DFT results

Crystal, Theory, Remark, "Φ_m,eff [eV]"
"crystalline HfSc–amorphous Al₂O₃ interface, interfacial oxygen 7 nm⁻²", r2SCAN meta-GGA, a learned potential made the glass; this method failed its lab check, 3.181